Calculated properties

Formula & Symmetry & Case & Method & Result \\
\hline
Ti0.925Ce0.075O2 & Pbca & random alloy & hybrid DFT (HSE06) & gaps to the conduction edge at other points (near k = (0.32, 0.04, 0)) 4.06 eV; gaps to the conduction edge at other points (near k = (0.47, 0.05, 0)) 4.08 eV; gaps to the conduction edge at other points (near k = (0.44, 0.46, 0)) 4.08 eV \\
BaRhRuO₆ & P312 & at 600 K & DFT (r2SCAN) & median speed (heat carriers along the best direction) 2.1 km/s; median lifetime (heat carriers along the best direction) 2.4 ps \\
Ag₂ZnSnTe₂S₂ & Fmm2 & - & r2SCAN+rVV10 & bulk over shear modulus 3.67; longitudinal sound speed 3.63 km/s; transverse sound speed 1.62 km/s; mean sound speed 1.83 km/s; Debye temperature 182 K; minimum lattice thermal conductivity 0.43 W/(m K) \\
CaLaCuAl7 & P4mm & - & DFT (r2SCAN) & unscreened plasma energy of free electrons 3.31 eV; least unscreened plasma energy over polarisations 1.99 eV; lowest plasmon 13.63 eV; sunlight absorbed by an opaque piece 37 %; daylight through a 10 nm film 15 %; width of hyperbolic range 0.00 eV \\
WZrSiGe & Pmm2 & - & DFT (r2SCAN) & formation energy -0.1 eV per atom \\
Sr3Mn2O8 & R-3m & - & r2SCAN+U & bulk modulus 91 GPa \\
Cr & Im3̄m & Be_Cr defect, 1 in 32 & DFT (PBEsol) & density of states within about 0.4 eV of the Fermi level 0.710 states/eV per atom \\
ordered GaSb₀.₅P₀.₅ & P4̄m2 & - & r2SCAN+rVV10 & electron mass (in the ab plane) 0.11 m_e; electron mass (along c) 0.13 m_e \\
CaY₂Ag & P4mm & - & DFT (r2SCAN) & states at the Fermi level per eV per atom of its element (Ca 3d) 0.39; states at the Fermi level per eV per atom of its element (Y 4d) 0.51; states at the Fermi level per eV per atom of its element (Ag 4d) 0.029 \\
Mg₈Pd₂Sn & C2/m & - & DFT (r2SCAN) & states at Fermi level with spin-orbit coupling 0.32 per eV per atom \\
C8H18Cl4N2O4Pt & P21/c & - & r2SCAN+rVV10 & field gradient Vzz (N) -1.74 ×10²¹ V/m²; field gradient's asymmetry (N) 0.97; quadrupole coupling size (N) 0.861 MHz; highest NQR line (N) 0.855 MHz \\
ordered ZnTe₀.₅Se₀.₅ & Cm & Hᵢ defect & r2SCAN+rVV10 with HSE06 band edges & transition level above valence band (+1/-1) 1.06 eV; transition level below conduction band (+1/-1) 1.04 eV \\